Zr2MnNa5F15 (space group Cmcm, #63); r²SCAN+U; modulus of elasticity in shear 25.4 GPa; E-modulus 65.5 GPa; lateral contraction ratio ν 0.29; density ρ 3.53 g cm⁻³; bulk modulus 51.2 GPa; universal elastic anisotropy (AU) 0.36
Sr2NiAuSn4 (space group Amm2); r²SCAN; modulus of elasticity in shear 28.9 GPa; E-modulus 74.7 GPa; lateral contraction ratio ν 0.29; density ρ 7.26 g cm⁻³; bulk modulus 57.9 GPa; universal elastic anisotropy (AU) 0.26
ZnAuPdY (space group R3m, #160); r²SCAN; modulus of elasticity in shear 31.3 GPa; E-modulus 84.7 GPa; lateral contraction ratio ν 0.35; density ρ 9.83 g cm⁻³; bulk modulus 91.3 GPa; universal elastic anisotropy (AU) 0.70
half-Heusler BiPtHo; r²SCAN; modulus of elasticity in shear 47.3 GPa; E-modulus 123 GPa; lateral contraction ratio ν 0.30; density ρ 12.7 g cm⁻³; bulk modulus 101 GPa; universal elastic anisotropy (AU) 0.00
GaIn2Pd2Ba (space group P4/mmm, #123); r²SCAN; modulus of elasticity in shear 26.5 GPa; E-modulus 69.5 GPa; lateral contraction ratio ν 0.31; density ρ 7.38 g cm⁻³; bulk modulus 58.1 GPa; universal elastic anisotropy (AU) 4.4
Cu12Y (space group I4/mmm, #139); r²SCAN; modulus of elasticity in shear 49.8 GPa; E-modulus 134 GPa; lateral contraction ratio ν 0.34; density ρ 8.43 g cm⁻³; bulk modulus 139 GPa; universal elastic anisotropy (AU) 0.49
AlTa6Si (space group Pm-3, #200); r²SCAN; modulus of elasticity in shear 63.7 GPa; E-modulus 172 GPa; lateral contraction ratio ν 0.35; density ρ 14 g cm⁻³; bulk modulus 195 GPa; universal elastic anisotropy (AU) 1.1
Ni7Ca2 (space group R-3m, #166); r²SCAN; modulus of elasticity in shear 59 GPa; E-modulus 153 GPa
Na2LiAu3 (space group P63/mmc); r²SCAN; modulus of elasticity in shear 24.2 GPa; E-modulus 63.6 GPa; lateral contraction ratio ν 0.31; density ρ 9.28 g cm⁻³; bulk modulus 53.7 GPa; universal elastic anisotropy (AU) 0.91
Cr2MnSe4 (space group Fd-3m, #227); r²SCAN; modulus of elasticity in shear 29.3 GPa; E-modulus 77.7 GPa; lateral contraction ratio ν 0.33; density ρ 5.21 g cm⁻³; bulk modulus 75.0 GPa; universal elastic anisotropy (AU) 0.36
HoTlTe2 (space group R-3m, #166); r²SCAN+rVV10; modulus of elasticity in shear 22.6 GPa; E-modulus 56.3 GPa; lateral contraction ratio ν 0.25; density ρ 7.70 g cm⁻³; bulk modulus 36.9 GPa; universal elastic anisotropy (AU) 1.4 [experiment: density = 7.48 g/cm³ (α-NaFeO2 type, X-ray density)]
Pd3Ga2O9 (space group C2/m); r²SCAN; modulus of elasticity in shear 31 GPa; E-modulus 80 GPa
CdI2-type palladium ditelluride; r²SCAN; modulus of elasticity in shear 22 GPa; E-modulus 58 GPa
Ni5Sc (space group F-43m, #216); r²SCAN; modulus of elasticity in shear 86.9 GPa; E-modulus 224 GPa; lateral contraction ratio ν 0.29; density ρ 7.69 g cm⁻³; bulk modulus 175 GPa; universal elastic anisotropy (AU) 0.06
Ca6Cu16N (space group Im-3m); r²SCAN; modulus of elasticity in shear 38.7 GPa; E-modulus 101 GPa; lateral contraction ratio ν 0.31; density ρ 5.91 g cm⁻³; bulk modulus 88.2 GPa; universal elastic anisotropy (AU) 0.17
rhombohedral cobalt zirconium hexafluoride (space group R-3, #148); r²SCAN+U; modulus of elasticity in shear 21.0 GPa; E-modulus 38.2 GPa; lateral contraction ratio ν -0.09; density ρ 3.64 g cm⁻³; bulk modulus 7.1 GPa; universal elastic anisotropy (AU) 5.0